First-principles data

Compound  Symmetry  Theory  Remark  Result
RhSbTeO6  P21  r2SCAN+rVV10  -  volume of the conventional unit cell (Z = 8) 874.1 Å³
Pb3SnHgTe5  R3m  GGA-PBEsol  -  unit cell volume (hexagonal axes, 30 atoms) 948.5 Å³
InAl5N6  R3  GGA-PBEsol  -  cell volume V (hexagonal axes, 36 atoms) 403.1 Å³
ZrPt5As  P4/mmm  r²SCAN  -  unit cell volume 116.5 Å³; number of formula units Z 1
K2WMo2ReO12  P4/mmm  r²SCAN  -  cell volume V 229.9 Å³; number of formula units Z 1
Nb5MnRh4  P4/mmm  GGA-PBEsol  -  unit-cell volume 151.0 Å³; number of formula units Z 1
Ba2ZrTiO6  P4/mmm  rigid-ion Morse (force field)  -  volume of the conventional unit cell 138.5 Å³; number of formula units Z 1; volume per atom 13.85 Å³
PdCu4Au  F-43m  r²SCAN  -  unit cell volume (24 atoms) 312.7 Å³; volume per atom 13.03 Å³
Ag2HgPbS2Te2  C2  PET-MAD-S 1.6 (machine-learned potential)  -  volume of the conventional unit cell (Z = 2) 475.1 Å³; volume per atom 29.69 Å³
BaYO(BO3)  P2_1/c  HSE  -  unit-cell volume (Z = 4) 403.5 Å³; volume per atom 14.41 Å³
Hg3Mg3Se5Te  P3m1  MACE-MPA-0 (machine-learned potential)  -  cell volume V (Z = 1) 363.2 Å³
Li4CePu3S8  R-3m  r²SCAN  -  volume of the conventional unit cell (hexagonal axes, 48 atoms) 1045 Å³; volume per atom 21.77 Å³
CsCl-type TiZn  -  GGA-PBE  -  unit cell volume 31.12 Å³; number of atoms in the cell 2
Ti3MoRh2  P-3m1  MACE-MPA-0 (machine-learned potential)  -  volume of the conventional unit cell 180.9 Å³; number of atoms in the cell 12
Bi2As2STe5  R3m  LDA  -  volume of the conventional unit cell (hexagonal axes) 850.1 Å³; number of formula units Z 3
Cr2IrC  P63/mmc  r²SCAN  -  cell volume V 88.40 Å³; number of formula units Z 2
NbPdS3  C2/m  r2SCAN+rVV10  -  unit cell volume (40 atoms) 798.4 Å³; volume per atom 19.96 Å³
Co2MgSi  Immm  GGA-PBEsol  -  volume of the unit cell 89.54 Å³; number of formula units Z 2
hexagonal Mn5Si3  P6_3/mcm  rVV10  -  unit cell volume 185.4 Å³; number of atoms in the cell 16
CsLaRu4As4  Cmmm  r²SCAN  -  volume of the conventional unit cell 422.4 Å³; number of atoms in the cell 20
NbP  I4_1md  LDA  -  cell volume V (Z = 4) 122.2 Å³
LaH2Br  R-3m  vdW-DF2  -  unit cell volume (hexagonal axes, 24 atoms) 482.1 Å³; volume per atom 20.09 Å³
SrMnSnSb  Cmcm  MACE-MPA-0 (machine-learned potential)  doubtful: it relaxed to a cell whose proportions differ from the given one's by over 8%  volume of the conventional unit cell 438.0 Å³; number of formula units Z 4
CuAg5  P4/mmm  r²SCAN  -  volume of the conventional unit cell (6 atoms) 97.92 Å³